zinc-blende GaP [F-43m] by AMSET without the carriers' screening of phonons (r2SCAN's bands fitted to HSE06's, with spin-orbit coupling) → hole mobility at 600 K (AMSET) 81 cm2/V·s, maximum p-type power factor at 600 K from AMSET 51.1 μW/(cm K²), S (AMSET, p = 10¹⁹ cm⁻³, T = 600 K) 426 μV K⁻¹, ZT_max (p-type, T = 600 K, κph assumed) 1.28, AMSET-calculated p-type mobility at 600 K along the axis with the second-highest mobility 81 cm2/V·s, Fröhlich scattering rate for holes in the pristine material at 600 K 38.9 per ps